Task: estimate the DFT (PBEsol) result for GeC5 in P3m1.
Answer: unit cell volume 45.90 Å³ and number of formula units Z 1

Q: What does r2SCAN meta-GGA give for KBaSnNbO6 in P4/nmm?
A: The unit cell volume is 269.4 Å³ and the number of formula units Z is 2.

Q: What does DFT (PBEsol) give for Ti3AlN4 in P-43m?
A: The cell volume (8 atoms) is 92.24 Å³.

Q: What does DFT (PBE) give for LaOs2Ir4B2 in I4/mmm?
A: The unit-cell volume is 270.5 Å³ and the number of formula units Z is 2.

Q: What does r2SCAN+D3 give for titanite-type CaSi2O5?
A: The conventional cell volume (Z = 4) is 318.1 Å³.

Q: What does vdW-DF3-opt2 give for Mg4O3F2 in P-3m1?
A: The conventional cell volume (Z = 1) is 91.98 Å³.

Task: estimate the HSE06 hybrid DFT result for SrPdF6 in R-3.
Answer: cell volume V (hexagonal axes, 24 atoms) 400.6 Å³

Q: What does r2SCAN meta-GGA give for LaNiAsO in P4/nmm?
A: The unit cell volume is 139.5 Å³, the number of atoms in the cell is 8 and the volume per atom is 17.44 Å³.

Q: What does r2SCAN meta-GGA give for LuTaO4 in Cmmm?
A: The unit cell volume is 154.4 Å³, the number of formula units Z is 2 and the volume per atom is 12.87 Å³.

Q: What does r2SCAN meta-GGA give for Pr2IrAg in P4/mmm?
A: The unit cell volume (4 atoms) is 98.64 Å³ and the volume per atom is 24.66 Å³.

Q: What does r2SCAN+rVV10 give for CsCoS2 in Immm?
A: The unit cell volume (Z = 4) is 440.5 Å³.

Task: estimate the r2SCAN meta-GGA result for Cs2PtBr3F3 in Fmm2.
Answer: unit cell volume 1052 Å³ and number of formula units Z 4

Q: What does r2SCAN+rVV10 give for Ba5La3Sb6 in P21?
A: The volume of the unit cell (Z = 2) is 1044 Å³.

Q: What does DFT (PBE) give for L12 LuPt3 in Pm-3m?
A: The unit cell volume is 68.23 Å³ and the number of formula units Z is 1.

Task: estimate the BLYP result for Pt2B in P4/mmm.
Answer: cell volume (3 atoms) 41.62 Å³

Task: estimate the DFT-LDA result for NaLiTa2O6 in R3.
Answer: volume of the conventional unit cell (hexagonal axes) 327.7 Å³, number of formula units Z 3 and volume per atom 10.92 Å³